Co3AgAl4 [Im-3m] by MS-B86bl (remark: doubtful) -> volume of the conventional unit cell (16 atoms) 204.2 Å³
trigonal Co₂Al₂Si [P-3m1, no. 164] by HISS -> volume of the conventional unit cell 61.36 Å³, number of formula units Z 1
rhombohedral Ca₄GaSb [R-3m, no. 166] by LDA -> volume of the conventional unit cell (hexagonal axes, Z = 3) 566.1 Å³, volume per atom 31.45 Å³
triclinic Zn₁₆Sn₁₆O₄₇S [P1, no. 1] by r2SCANh -> volume of the conventional unit cell 904.0 Å³, number of atoms in the cell 80
Zn11Sn3Ge4Sb2Te10 [I-4m2] by r2SCAN+rVV10 -> volume of the conventional unit cell (60 atoms) 1696 Å³
β-cristobalite SiO2 [I-42d] by r2SCAN -> volume of the conventional unit cell 180.4 Å³, number of formula units Z 4
trigonal RuCu₄Al₃ [P3m1, no. 156] by OFR2 -> volume of the conventional unit cell 104.7 Å³, number of formula units Z 1
Zn3CdSe4 [Amm2] by Stillinger-Weber (force field) -> volume of the conventional unit cell 422.2 Å³, number of formula units Z 2
Ba2UMnO6 [Fm-3m] by PBEsol -> volume of the conventional unit cell 581.5 Å³, number of atoms in the cell 40
orthorhombic PtNi₃ [Pmmm, no. 47] by WC -> volume of the conventional unit cell (Z = 1) 47.06 Å³
ScNi5 [F-43m] by LDA -> volume of the conventional unit cell (Z = 4) 276.7 Å³, volume per atom 11.53 Å³
cubic Mn₂RuGe [F-43m, no. 216] by SevenNet-l3i5 (machine-learned potential) -> volume of the conventional unit cell 205.9 Å³, number of atoms in the cell 16